Simulation summary

[DFT (r2SCAN)] Cu10Sn3-based alloy with site fractions of 2/20 Pd on the Cu sublattice and 2/6 Ga on the Sn sublattice (remark: it fails the test of stability): volume change vs. the unreacted elements = -7.72 %, energy of formation ΔEf = -0.0866 eV/atom, energy relative to the lowest-energy decomposition products = 0.039 eV/atom
[DFT (r2SCAN)] PtIn2-based alloy with site fractions of 1/7 Au on the Pt sublattice and 1/14 Al on the In sublattice: volume change vs. the unreacted elements = -2.08 %, energy of formation ΔEf = -0.581 eV/atom, energy relative to the lowest-energy decomposition products = 0.012 eV/atom
[DFT (r2SCAN)] pure Cu4Al: volume change vs. the unreacted elements = -1.20 %, energy of formation ΔEf = -60.0 kJ/mol, energy relative to the lowest-energy decomposition products = 18.0 kJ/mol, Young's modulus = 146 GPa, B = 145 GPa, shear modulus = 55 GPa
[DFT (r2SCAN)] Cu3Sb-based alloy with site fractions of 4/18 Ni on the Cu sublattice and 2/6 Zn on the Sb sublattice: volume change vs. the unreacted elements = -11.9 %, energy of formation ΔEf = -0.00942 eV/atom, energy relative to the lowest-energy decomposition products = 0.093 eV/atom
[DFT (r2SCAN)] pure Pd5In3: volume change vs. the unreacted elements = -12.8 %, energy of formation ΔEf = -454.4 kJ/mol, energy relative to the lowest-energy decomposition products = -10.4 kJ/mol
[DFT (r2SCAN)] Cu9Al4 in which bismuth replaces 3 of 16 aluminum atoms (remark: it fails the test of stability): volume change vs. the unreacted elements = -5.92 %, energy of formation ΔEf = -0.1074 eV/atom, energy relative to the lowest-energy decomposition products = 0.0899 eV/atom
[DFT (r2SCAN)] Cu3Sn with Pt on 6 of 30 Cu sites (remark: it fails the test of stability): volume change vs. the unreacted elements = -9.14 %, energy of formation ΔEf = -0.134 eV/atom, energy relative to the lowest-energy decomposition products = 0.091 eV/atom
[DFT (r2SCAN)] AgIn in which zinc replaces 5 of 10 indium atoms: volume change vs. the unreacted elements = -5.19 %, energy of formation ΔEf = -0.00321 eV/atom, energy relative to the lowest-energy decomposition products = 0.042 eV/atom
[DFT (r2SCAN)] Cu3Sn: volume change vs. the unreacted elements = -9.40 %, energy of formation ΔEf = -0.744 kJ/mol, energy relative to the lowest-energy decomposition products = 9.2 kJ/mol, Young's modulus = 129 GPa, B = 125 GPa, shear modulus = 49 GPa
[DFT (r2SCAN)] Ni3Sn-based alloy with site fractions of 7/18 Ag on the Ni sublattice and 2/6 Pb on the Sn sublattice (remark: it fails the test of stability): volume change vs. the unreacted elements = -10.13 %, energy of formation ΔEf = 0.0787 eV/atom, energy relative to the lowest-energy decomposition products = 0.1895 eV/atom
[DFT (r2SCAN)] Cu6Sn5-based alloy with site fractions of 6/12 Fe on the Cu sublattice and 4/10 Zn on the Sn sublattice (remark: it fails the test of stability): volume change vs. the unreacted elements = -0.582 %, energy of formation ΔEf = 0.118 eV/atom, energy relative to the lowest-energy decomposition products = 0.17 eV/atom
[DFT (r2SCAN)] pure Au5Zn8: volume change vs. the unreacted elements = -0.955 %, energy of formation ΔEf = -230 kJ/mol, energy relative to the lowest-energy decomposition products = 22 kJ/mol, Young's modulus = 145 GPa, B = 127 GPa, shear modulus = 55 GPa